crystal & symmetry & measured & functional & remark & energy of formation [eV per atom] \\
\hline
GeS$_{8}$V$_{4}$ & I$\bar{4}$m2, tetragonal & - & r2SCAN & - & -1.04 \\
AsLa$_{4}$O$_{2}$ & P$\bar{3}$, trigonal & - & r²SCAN+rVV10 & - & -2.26 \\
InO$_{6}$Pd$_{3}$ & Cmmm, orthorhombic & - & r2SCAN & - & -0.88 \\
Al$_{2}$Mg$_{6}$Sr & P4/mmm, tetragonal & - & AM05 & - & -0.04 \\
Sr4La5C18 & P4/mmm & - & r2SCAN & - & -0.21 \\
Y3CrC3 & Cmcm & - & r²SCAN+rVV10 & - & -0.44 \\
Cl$_{2}$HK & R$\bar{3}$m, rhombohedral & - & r²SCAN+D3(BJ) & - & -1.45 \\
Ti4N5 & I4/m & - & r2SCAN & - & -1.73 \\
Ni$_{5}$Pt$_{3}$ & P4/mmm, tetragonal & - & r2SCAN & - & -0.07 \\
NbW$_{3}$ & Fm$\bar{3}$m, cubic & - & HSE06 & doubtful: it includes the strain energy of another functional's geometry & -0.07 \\
Ge$_{3}$Sb$_{23}$Se$_{43}$Ta & R3, rhombohedral & - & r²SCAN+rVV10 & - & -0.22 \\
monoclinic Ag$_{2}$CO$_{3}$ & - & formation enthalpy = -506 kJ/mol, or -0.874 eV/atom (monoclinic, 298 K) & HSE06 & doubtful: it includes the strain energy of another functional's geometry & -0.81 \\
CuPtSe2 & Immm & - & r²SCAN+rVV10 & - & -0.20 \\
Ag$_{3}$AuLa$_{2}$ & Pmm2, orthorhombic & - & r2SCAN & - & -0.46 \\
AlGa$_{2}$Zr$_{2}$ & C2/m, monoclinic & - & r2SCAN & - & -0.66 \\
CdCu$_{2}$Se$_{4}$Sn & Pmm2, orthorhombic & - & r2SCAN & doubtful: it includes the strain energy of another functional's geometry & -0.42 \\
Co$_{3}$O$_{14}$P$_{4}$ & P$\bar{1}$, triclinic & - & r²SCAN+U & - & -1.99 \\
Li$_{2}$MgNpSe$_{4}$ & P2/m, monoclinic & - & r2SCAN & - & -1.53 \\
CdSn$_{3}$ & I4/mmm, tetragonal & - & r2SCAN & - & 0.21 \\
Al$_{3}$Co$_{4}$W & I4/mmm, tetragonal & - & PBEsol & - & -0.42 \\
S$_{4}$Tl$_{3}$V & I$\bar{4}$3m, cubic & - & r2SCAN & - & -0.74 \\
BCa$_{3}$N$_{3}$ & P6$_{3}$/m, hexagonal & - & HSE06 & - & -1.01 \\
AlNb$_{2}$V$_{3}$ & R$\bar{3}$m, rhombohedral & - & HSE06 & doubtful: it includes the strain energy of another functional's geometry & -0.18 \\
Ag3Zn3In & P63/m & - & r2SCAN & - & -0.02 \\
InNiO$_{3}$ & Pnma, orthorhombic & - & r²SCAN+U & - & -1.40 \\
Mo$_{2}$S$_{4}$Te$_{2}$W & P3m1, trigonal & - & r²SCAN+rVV10 & - & -0.65 \\
AuGaLa & Pnma, orthorhombic & - & r2SCAN & - & -0.86 \\
As$_{4}$BeSn$_{2}$Zn & I$\bar{4}$2m, tetragonal & - & PBEsol & - & -0.15 \\
Ge$_{2}$SbSc$_{5}$ & I4/mcm, tetragonal & - & r2SCAN & - & -0.89 \\
MgNiP2O7 & P-1 & - & r²SCAN+U & - & -2.45 \\
Cd$_{3}$HgSe$_{6}$Zn$_{2}$ & Cm, monoclinic & - & optPBE-vdW & - & -0.55 \\
Ni$_{2}$O$_{5}$Zr & P$\bar{1}$, triclinic & - & r²SCAN+U & - & -1.81 \\